DFT results

CaInN (space group P4/nmm)
functional: r²SCAN+rVV10
formation energy: -0.73 eV per atom

ordered Hg0.5Cd0.5O (space group No. 12)
functional: DFT (r2SCAN)
formation energy: -0.85 eV per atom

LiPaPt2P2 (space group P-3m1)
functional: DFT (r2SCAN)
formation energy: -1.02 eV per atom

TlAgNpSe3 (space group No. 63)
functional: r²SCAN+rVV10
formation energy: -1.01 eV per atom

HfOI2 (space group No. 160)
functional: rev-vdW-DF2
formation energy: -2.00 eV per atom

La2ScAu2 (space group No. 127)
functional: DFT (r2SCAN)
formation energy: -0.68 eV per atom

LaPdAuSn (space group No. 187)
functional: DFT (r2SCAN)
formation energy: -0.81 eV per atom

CaMgBiI (space group No. 166)
functional: r²SCAN+rVV10
formation energy: -1.12 eV per atom

Cu2SiS3 (space group No. 36)
functional: DFT (r2SCAN)
formation energy: -0.56 eV per atom

CsNaMnS3 (space group Cmcm)
functional: r²SCAN+rVV10
formation energy: -1.09 eV per atom

Ba2AlIr3O12 (space group No. 166)
functional: DFT (r2SCAN)
formation energy: -1.65 eV per atom

AuRhGe2S6 (space group No. 15)
functional: r²SCAN+rVV10
formation energy: -0.24 eV per atom

La8Au2Ag (space group No. 12)
functional: DFT (r2SCAN)
formation energy: -0.40 eV per atom

Li2Pt2Ga (space group No. 71)
functional: DFT (PBEsol)
formation energy: -0.55 eV per atom

CaCuHg2F8 (space group P-1)
functional: DFT (r2SCAN)
formation energy: -2.30 eV per atom

RbTl2AsBr6 (space group No. 148)
functional: r²SCAN+rVV10
formation energy: -0.93 eV per atom